DFT results

compound	symmetry	system	method	remark	result
Sn3S4	R-3m	electrons in the conduction band	r2SCAN + spin-orbit coupling	The undoped crystal's own electrons and holes change the coefficient by 10 μV/K or more up to 10²¹ per cm³ at 300 K, up to 10²¹ at 600 K and up to 10²¹ at 900 K, and the second set's often at heavier doping and lower temperature too. Those values, of which some even have their sign reversed, hang on the overlap, and on giving electrons and holes the same relaxation time. r2SCAN can close a real gap. HSE06 gives these bands no gap	Seebeck coefficient at 300 K and a carrier concentration of 1e+18 cm⁻³ 13 μV K⁻¹; Seebeck coefficient at 300 K and a carrier concentration of 1e+19 cm⁻³ 12 μV K⁻¹; Seebeck coefficient at 300 K and a carrier concentration of 1e+20 cm⁻³ 10 μV K⁻¹; Seebeck coefficient at 300 K and a carrier concentration of 1e+21 cm⁻³ -8 μV K⁻¹
PbNa2GeBr6	R3	-	r2SCAN+rVV10	-	m_e* (DOS) 3.3 mₑ; effective density of states for electrons at T = 300 K 1.5e+20 per cm³; energy separation to the next conduction band 0.00 eV; effective mass (holes) 0.51 mₑ; hole DOS mass m_dh 0.48 mₑ; N_V (300 K) 8.5e+18 per cm³
AsTe3	Pmmm	on the lattice of SbTe3	r2SCAN	-	lowest ω_opt(Γ) (< 0 if imaginary) -85.35 cm-1
monolayer ZrSe3 stacked on monolayer ZrSe2	-	-	r2SCAN+rVV10	-	interfacial binding energy (E_b) 14.89 meV/Å²; interlayer spacing 3.477 Å; dipole-induced potential step at the interface -0.097 eV
Mn2CaRbCl8	P-3	-	HSE06	-	calculated spin-resolved band gap (one channel) 6.09 eV
Al2CuPN4	Pc	-	AFQMC on cohesion (with the RPA's size correction)	-	AFQMC atomization energy per atom 5.18 eV atom⁻¹; proportion of the cohesion energy arising from correlation effects 43 %
SnCaSeS	Pmm2	-	HSE06 + spin-orbit coupling	-	thermoelectric power of the undoped crystal parallel to the a axis at 300 K 30 μV K⁻¹; thermoelectric power of the undoped crystal parallel to the a axis at 600 K -11 μV K⁻¹; thermoelectric power of the undoped crystal parallel to the a axis at 900 K -36 μV K⁻¹; Seebeck coefficient along b at zero doping and T = 300 K 211 μV K⁻¹; Seebeck coefficient along b at zero doping and T = 600 K 202 μV K⁻¹; Seebeck coefficient along b at zero doping and T = 900 K 194 μV K⁻¹
scandium(III) telluride	P-31c	-	r2SCAN + spin-orbit coupling	The undoped crystal's own electrons and holes change the coefficient by 10 μV/K or more up to 10¹⁸ per cm³ at 300 K, up to 10¹⁹ at 600 K and up to 10²⁰ at 900 K, and the second set's often at heavier doping and lower temperature too. Those values hang on the gap, and on giving electrons and holes the same relaxation time. r2SCAN usually makes a gap too narrow. HSE06 gives these bands a gap of 0.54 eV	thermoelectric power of the undoped crystal parallel to the a axis at 300 K 182 μV K⁻¹; thermoelectric power of the undoped crystal parallel to the a axis at 600 K 112 μV K⁻¹; thermoelectric power of the undoped crystal parallel to the a axis at 900 K 100 μV K⁻¹; intrinsic c-axis thermopower at 300 K 310 μV K⁻¹; intrinsic c-axis thermopower at 600 K 202 μV K⁻¹; intrinsic c-axis thermopower at 900 K 156 μV K⁻¹